DFT results

Within r2SCAN+rVV10, Hf₃Zr₂CoSb₃ (P6₃/mcm) is found to have a unit-cell volume of 361.1 Å³ and a number of atoms in the cell of 18.
Within PET-OMAD-S (machine-learned potential), CuHg₂GaS₄ (I4̄) is found to have a unit cell volume of 343.5 Å³ and a number of atoms in the cell of 16.
CoAl₆ (Immm) was studied in GGA-PBE, where its volume of the unit cell (Z = 2) equals 208.6 Å³.
perovskite-type Sc₃BIn was studied in optB88-vdW, where its unit cell volume equals 101.9 Å³ and its number of formula units Z equals 1.
Sc₂Ta₃Ge₄ (P2₁/c) was studied in r2SCAN+rVV10, where its unit cell volume (18 atoms) equals 310.9 Å³.
Within r2SCAN+rVV10, Ni₃GaP₃ (I4/mmm) is found to have a volume of the unit cell of 392.6 Å³, a number of formula units Z of 4 and a volume per atom of 14.02 Å³.
Ba₂CaSbBr₂Cl (P4/mmm) was studied in rev-vdW-DF2, where its unit-cell volume (7 atoms) equals 284.4 Å³ and its volume per atom equals 40.63 Å³.
Within GGA-PBEsol, ZnAl2GeN4 (Pm) is found to have a unit-cell volume (8 atoms) of 87.55 Å³.